First-principles data

compound & symmetry & functional & plasma energy in r2SCAN [eV] & resistivity at 300 K of a square wire 8 nm wide in r2SCAN [μΩ cm] & phonon-limited resistivity at 77 K by Ziman's formula in r2SCAN [μΩ cm] & Drude lifetime of the electrons at 300 K in r2SCAN [fs] & rise of the phonon-limited resistivity with temperature at 300 K [% per K] & ratio of the highest to the lowest resistivity by direction in r2SCAN \\
\hline
Sc2AlSi2 & P4/mbm & DFT (r2SCAN) & 3.33 & 45.3 & 2.36 & 16.5 & 0.408 & 1.20 \\